Computed values

According to r2SCAN+rVV10 with independent particles and HSE06's gap, chalcopyrite silver aluminum sulfide has an Abbe number of 18.8, a difference in optical absorption threshold between polarizations of 0.28 eV, an electronic contribution to the relative permittivity at the independent-particle level of 5.19, a theoretical maximum solar cell efficiency for a film 500 nm thick of 2.0 % and an α(589 nm) of 0.00 per μm.
According to r2SCAN with independent particles and HSE06's gap, La2Hf2O5S2 [I4/mmm] has an Abbe number of 24.2, a difference in optical absorption threshold between polarizations of 0.75 eV, an electronic contribution to the relative permittivity at the independent-particle level of 4.75, a theoretical maximum solar cell efficiency for a film 500 nm thick of 0.2 % and an α(589 nm) of 0.00 per μm.